According to r²SCAN, ZnNi2O3(O2) (C2/m) has an enthalpy of formation of -0.98 eV/atom. At the r²SCAN level, a neutral As vacancy in iridarsenite (IrAs2) (P21/c) (site 4e at 0.35 0.63 0.13, As-rich) shows a formation energy of the unrelaxed defect of 4.28 eV. According to r²SCAN, InGa4AsP4 (R3m) has a lowest ω_opt(Γ) (< 0 if imaginary) of 48.89 cm-1, a direction-averaged lattice contribution to the thermal conductivity at 300 K of 32.29 W m⁻¹ K⁻¹, a phonon thermal conductivity κph in the plane normal to c at 300 K of 37.52 W m⁻¹ K⁻¹ and an isotopically pure lattice thermal conductivity κ_pure at 300 K, averaged over x, y and z of 33.32 W m⁻¹ K⁻¹. At the r2SCANh level, GdRh (Pm-3m) shows a magnetic moment per atom of 3.44 μB/atom. When GdRh (phase not stated) is measured, the saturation moment per atom is 3.3 μB (4.2 K). At the r²SCAN level, Mg2LiGaS4 (I-42m) shows a me* of 0.33 m_0. At the r²SCAN level, BC₈N (Cc) shows a ρ of 2.17 g/cm3, a formation energy ΔEcp relative to the most competing phases of 56 meV atom⁻¹ and a cohesive energy (E_coh) of 7.41 eV/atom. According to HSE, SrMn₃(BO₃)₄ (C2) has a size of the largest magnetic moment inside any manganese atomic sphere of 3.27 Bohr magnetons. According to r²SCAN, Y₂In₂Al (P4/mbm) has a plasma frequency of 3.51 eV, a root mean square (RMS) electron velocity on the Fermi surface of 5.23 ×10⁵ m/s, a product of electrical resistivity ρ and carrier mean free path λ of 21.9 ×10⁻¹⁶ Ω m², a lowest Drude plasma frequency of 3.32 eV, a largest principal plasma frequency of 3.60 eV and a ρ × λ (best axis) of 21.7 ×10⁻¹⁶ Ω m².